monolayer WSi2N4 on Mg(0001) | r²SCAN+rVV10 | unrelaxed work of separation W_sep: 0.212 J m⁻² | vertical distance between the monolayer and the surface: 3.858 angstrom | work function Φ of the contact: 3.888 eV | vacuum-level shift ΔE_vac upon sheet adsorption: -0.295 eV
Cr (110) on top of polar orthorhombic hafnia-structured ZrO2 (110) | r²SCAN+rVV10 | interface distance d_int: 1.40 angstrom
Al7Cu2LaCa2 [R-3m] | r2SCAN meta-GGA | imaginary dielectric function ε_2 (interband only) at 3 eV: 14 | imaginary dielectric function ε_2 (interband only) at 5 eV: 6.3
LaGeSbO6 [P312] | r2SCAN meta-GGA (remark: signs depend on the cell's orientation) | SHG tensor component d22: -1.01 pm/V